Simulation summary

CuAl2B6 (R-3m) by DFT-PBEsol → conventional cell volume (hexagonal axes, 27 atoms) 226.7 Å³
Hf3SnO8 (#38) by PET-OMat-S (machine-learned potential) → conventional cell volume 275.3 Å³, number of atoms in the cell 24
Cd4Zn4S5Se3 (R3m) by PET-OMAD-S (machine-learned potential) → conventional cell volume (hexagonal axes, 48 atoms) 1108 Å³
Mo2C (P-31m) by DFT-r2SCAN → conventional cell volume (9 atoms) 112.0 Å³
LuScS2Cl2 (#25) by SCAN+rVV10 → conventional cell volume 144.2 Å³, number of formula units Z 1
MnTi3O8 (#10) by r2SCAN+U → conventional cell volume 121.9 Å³, number of atoms in the cell 12, volume per atom 10.16 Å³
HfZr3O8 (#65) by SevenNet-0 (machine-learned potential) → conventional cell volume 270.1 Å³, number of atoms in the cell 24
BiTiRuO6 (P312) by r2SCAN+rVV10 → conventional cell volume 112.5 Å³, number of formula units Z 1
HfZr2Fe7Co2 (#5) by DFT-PBEsol → conventional cell volume 308.3 Å³, number of atoms in the cell 24
Tl2BeBr4 (P21/m) by r2SCAN+rVV10 → conventional cell volume (14 atoms) 415.8 Å³, volume per atom 29.70 Å³
AuSn2 (Pnnm) by BEEF-vdW (remark: doubtful: it relaxed to a cell whose proportions differ from the given one's by over 8%) → conventional cell volume 163.3 Å³, number of atoms in the cell 6
AlBNAs (#160) by r2SCAN+rVV10 → conventional cell volume (hexagonal axes, 24 atoms) 306.0 Å³
ZrTaSi (P-62m) by HISS → conventional cell volume 159.5 Å³, number of atoms in the cell 9
CsInS2 (#15) by DFT-PBEsol → conventional cell volume 548.1 Å³, number of formula units Z 4
Ta2Si3C5 (#119) by PET-OMAD-S (machine-learned potential) → conventional cell volume (Z = 2) 236.6 Å³
Sc2Ni6Ga (#12) by DFT-r2SCAN → conventional cell volume 238.0 Å³, number of atoms in the cell 18
andalusite (Al2SiO5) by DFT-HSE06 → conventional cell volume (32 atoms) 341.8 Å³, volume per atom 10.68 Å³
Gd2Co2Al (#71) by DFT-r2SCAN → conventional cell volume (10 atoms) 192.1 Å³
Ni7GaP2 (#139) by DFT-r2SCAN → conventional cell volume 228.0 Å³, number of formula units Z 2
ZrScCo4Si4 (#65) by PET-OMAD-S (machine-learned potential) → conventional cell volume 263.6 Å³, number of formula units Z 2
MgCdSn2O4 (#38) by MACE-MPA-0 (machine-learned potential) (remark: doubtful: it relaxed to a cell whose proportions differ from the given one's by over 8%) → conventional cell volume 271.7 Å³, number of formula units Z 2
BaLa2PdO5 (#127) by DFT-r2SCAN → conventional cell volume 281.7 Å³, number of atoms in the cell 18
NaSb(PO4)2 (#12) by DFT-r2SCAN → conventional cell volume 308.2 Å³, number of atoms in the cell 24
SnPt4S3Se7 (P3m1) by rVV10 → conventional cell volume (Z = 1) 328.2 Å³